Crystal & Symmetry & Method & Total magnetic moment [μB per formula unit] \\
\hline
Cu2CrAlO4 (copper chromium aluminum oxide) & C2/m, No. 12 & HSE & 0.00 \\